Calculated properties

r2SCAN predicts that orthorhombic Zn3MgNa2K2P4 (Fmm2, orthorhombic) has a unit cell volume of 1038 Å³ and a number of formula units Z of 4.
PBEsol gives PtPd2NiGe2 (P-4m2) a unit cell volume (6 atoms) of 86.75 Å³.
r2SCAN gives Mg2Al2O5 (R-3m) a unit cell volume (hexagonal axes) of 286.7 Å³ and a number of formula units Z of 3.
r2SCAN gives tetragonal HfSr2O4 (P4_2/ncm, tetragonal) a unit cell volume of 426.2 Å³ and a number of formula units Z of 4.
r2SCAN predicts that GaAsO4 (P-421m) has a unit cell volume (Z = 2) of 113.8 Å³.
r2SCAN gives AlLiSi4O10 petalite a unit cell volume (32 atoms) of 426.9 Å³ and a volume per atom of 13.34 Å³.
LDA predicts that LiCuHgSiS4 (I-4) has a unit cell volume of 302.8 Å³ and a number of atoms in the cell of 16.
rev-vdW-DF2 predicts that rhombohedral La2CI2 (R-3m, rhombohedral) has a unit cell volume (hexagonal axes, Z = 3) of 467.1 Å³.